Simulation summary

ZnMg4Se5 [R3m] | r2SCAN, harmonic, at constant volume | Cv (r2SCAN, harmonic, T = 298 K) 230 J/(mol K)